Formula	Symmetry	Theory	Result
SbBiSeTe2	R3m, rhombohedral	LDA	unit cell volume (hexagonal axes) 455.1 Å³; number of atoms in the cell 15
Nb5Pd4Au	P4/mmm, tetragonal	PET-OMAD-S (machine-learned potential)	unit cell volume 159.4 Å³; number of formula units Z 1; volume per atom 15.94 Å³
Al2PAs	R3m, rhombohedral	SevenNet-l3i5 (machine-learned potential)	unit cell volume (hexagonal axes) 529.0 Å³; number of formula units Z 6; volume per atom 22.04 Å³
Y6MgZn3Ga2	Cm, monoclinic	r²SCAN	unit cell volume 559.4 Å³; number of formula units Z 2
Rh5Pb	R32, rhombohedral	AM05	unit cell volume (hexagonal axes, Z = 3) 265.0 Å³
Cs2Au2I5Br	Fmm2, orthorhombic	PET-MAD-S 1.6 (machine-learned potential)	unit cell volume 1618 Å³; number of formula units Z 4
SrZn4	I4/mmm	r²SCAN	unit cell volume (Z = 2) 200.4 Å³
zinc-blende SiGe	F-43m	rSCAN	unit cell volume 171.2 Å³; number of formula units Z 4; volume per atom 21.40 Å³